Q: What does r2SCAN+U+rVV10 give for Rb2WCl6 in C2/m?
A: The highest phonon frequency is 347 cm-1, the mean phonon frequency is 142 cm-1, the Debye temperature of the mean phonon frequency is 272 K, the widest phonon gap is 18 cm-1, the zero point energy is 26.4 meV/atom and the isochoric specific heat at 298 K is 0.375 J/(g K).

Task: estimate the r2SCAN result for Sr2Y2Sn2S in I4/mmm.
Answer: mean interband ε2 from 800 to 2500 nm 11

Task: estimate the SG4 result for Mo3W in Fm-3m.
Answer: elastic Debye temperature 434.9 K

Task: estimate the PBEsol result for Y4S2TeSeH4 in C2/m.
Answer: formation energy -1.48 eV per atom

Task: estimate the r2SCAN+U result for Ba2AlV2F11 in P32.
Answer: magnetic moment 0.00 μB per atom

Task: estimate the r2SCAN+rVV10 result for Y8BTe3Se3 in R-3m.
Answer: width of hyperbolic range 0.00 eV and mean interband ε2 from 800 to 2500 nm 15

Task: estimate the r2SCAN result for Cs4B5C25 in Amm2.
Answer: formation energy -0.14 eV per atom

Q: What does HISS give for BaLa2Cu in P-3m1?
A: The density of states within about 0.4 eV of the Fermi level is 1.516 states/eV per atom.

Task: estimate the r2SCAN result for Ru2Ge3 in Pbcn (600 K).
Answer: median free path (heat carriers) 10 nm, median speed (heat carriers) 2.9 km/s and median lifetime (heat carriers) 3.2 ps

Task: estimate the r2SCAN+rVV10 result for FrSeO2Cl in P21/m.
Answer: distance to the next valence band 0.00 eV

Q: What does r2SCAN and r2SCAN+rVV10 give for CdAlSbSe in R3m?
A: The static dielectric constant is 10.8.

Task: estimate the r2SCAN result for Sr2Pt2Cu in Immm.
Answer: volume 22.7 Å³ per atom